First-principles data

Compound	Symmetry	Functional	Remark	Result
hexagonal iron germanium telluride	P6$_3$/mmc	HSE06	-	M$_{tot}$ per f.u. 8.0 μ_B
MnCuCdAl	P4mm	LDA	another spin order may be lower	magnetic moment 2.53 μB per formula unit